First-principles data

rVV10 gives a sheet of IrNiSe4 (space group C2/m) (1 layer) an E_f of -0.07 eV/atom.